Computed values

Formula	Symmetry	Case	Theory	Result
NiPt	R-3m, #166	+1% isotropic strain within the (11-20) plane	SevenNet-l3i5 (machine-learned potential)	lowest optical phonon at the zone centre (negative if imaginary) 127.7 cm⁻¹
BaScGa	P4/nmm	-	HISS	lowest optical phonon at the zone centre (negative if imaginary) 67.34 cm⁻¹
Sn2Pb3CdS6	Pm, #6	-	GGA-PBEsol	lowest optical phonon at the zone centre (negative if imaginary) 31.86 cm⁻¹
InAu2Ba2	Immm, #71	-	PET-MAD-S 1.6 (machine-learned potential)	lowest optical phonon at the zone centre (negative if imaginary) 39.68 cm⁻¹
AuNaS3	C2/c, #15	-	PET-OMat-S (machine-learned potential)	lowest optical phonon at the zone centre (negative if imaginary) -29.07 cm⁻¹
CsBa2O6At	R-3	-	GGA-PBEsol	lowest optical phonon at the zone centre (negative if imaginary) 66.89 cm⁻¹; mean electronic relative permittivity 3.956; long-wavelength refractive index (mean over directions) 1.989; birefringence (extraordinary less ordinary index) -0.005
LiAlS2	R-3m	-	GGA-PBEsol	lowest optical phonon at the zone centre (negative if imaginary) -155.2 cm⁻¹; mean electronic relative permittivity 5.123; long-wavelength refractive index (mean over directions) 2.263; birefringence (extraordinary less ordinary index) -0.317
CuTiB	Cmcm, #63	-0.75% isotropic strain within the (001) plane	r²SCAN	lowest optical phonon at the zone centre (negative if imaginary) 187.3 cm⁻¹
HfGa2ZnN4	I-42m, #121	-	PET-OMat-S (machine-learned potential)	lowest optical phonon at the zone centre (negative if imaginary) 152.9 cm⁻¹
CdS	R3m, #160	-	HSE	lowest optical phonon at the zone centre (negative if imaginary) 31.45 cm⁻¹
SrThRbCsS4	P2/m, #10	-	MACE-MPA-0 (machine-learned potential)	lowest optical phonon at the zone centre (negative if imaginary) 49.43 cm⁻¹
RhVNb2	P4/mmm, #123	+1.5% isotropic strain within the (001) plane	SG4	lowest optical phonon at the zone centre (negative if imaginary) 124.3 cm⁻¹
ε-InSe	P-6m2	+1.12% shear strain between [1-100] and [0001]	rVV10	lowest optical phonon at the zone centre (negative if imaginary) 18.80 cm⁻¹
rock salt TiC	-	uniaxially strained by -0.75% along [001]	MEAM (force field)	lowest optical phonon at the zone centre (negative if imaginary) 685.5 cm⁻¹
PtTaS3Se	P3m1, #156	-	r2SCAN+rVV10	lowest optical phonon at the zone centre (negative if imaginary) 25.66 cm⁻¹
Sr2ZnPAs	Cmc21	-	r²SCAN	lowest optical phonon at the zone centre (negative if imaginary) 70.52 cm⁻¹; mean lattice thermal conductivity at 300 K 1.484 W/(m K); mean lattice thermal conductivity at 300 K with a single isotope of each element 1.490 W/(m K)
Al7P2Bi3Sb2	R3m, #160	-	r²SCAN	lowest optical phonon at the zone centre (negative if imaginary) 26.72 cm⁻¹
In3ZrHf2Mg6	C2/m, #12	at a pressure of 8 GPa	MACE-MPA-0 (machine-learned potential)	lowest optical phonon at the zone centre (negative if imaginary) 76.38 cm⁻¹
AlSnInSc	Pmmm, #47	-	HSE	lowest optical phonon at the zone centre (negative if imaginary) 34.21 cm⁻¹
GaAl2In3P6	C2/m, #12	-	GGA-PBEsol	lowest optical phonon at the zone centre (negative if imaginary) 86.26 cm⁻¹
YScPd2	Fm-3m	on the lattice of YScCu2	PET-OMat-S (machine-learned potential)	lowest optical phonon at the zone centre (negative if imaginary) 77.75 cm⁻¹
Ti3Au	P4/mmm	+2% biaxial strain in the (001) plane, other dimensions held	HSE12s	lowest optical phonon at the zone centre (negative if imaginary) 94.54 cm⁻¹
CuNO3	R-3c, #167	-	SevenNet-l3i5 (machine-learned potential)	lowest optical phonon at the zone centre (negative if imaginary) -57.28 cm⁻¹
Sc2PbHfO6	R3	-	SevenNet-0 (machine-learned potential)	lowest optical phonon at the zone centre (negative if imaginary) 74.74 cm⁻¹
Heusler GaNi2Ti	-	-	GGA-PBEsol	lowest optical phonon at the zone centre (negative if imaginary) 121.2 cm⁻¹
GaPt2Hf	P63/mmc, #194	+1.5% biaxial strain in (11-20), no Poisson relaxation	r²SCAN	lowest optical phonon at the zone centre (negative if imaginary) 57.27 cm⁻¹
Au5Ti	Cmmm, #65	at a pressure of 20 GPa	CHGNet 0.3.0 (machine-learned potential)	lowest optical phonon at the zone centre (negative if imaginary) 65.46 cm⁻¹
SnZrO4	Cmmm, #65	at a pressure of 8 GPa	GGA-PBEsol	lowest optical phonon at the zone centre (negative if imaginary) 72.91 cm⁻¹
Ga2CrS4	P-3m1, #164	-0.75% isotropic strain within the (0001) plane	rVV10	lowest optical phonon at the zone centre (negative if imaginary) 25.43 cm⁻¹
BaLaNi2Sb2	P-3m1	-	GGA-PBEsol	lowest optical phonon at the zone centre (negative if imaginary) 56.63 cm⁻¹
AlAg3	Cmmm, #65	-	r²SCAN	lowest optical phonon at the zone centre (negative if imaginary) 35.65 cm⁻¹; electron-phonon coupling constant λ 0.312; electrons' mean free path at 300 K 18.26 nm
Al2GaIn2Sb5	R3m, #160	at a pressure of 2 GPa	PET-OMat-S (machine-learned potential)	lowest optical phonon at the zone centre (negative if imaginary) 24.24 cm⁻¹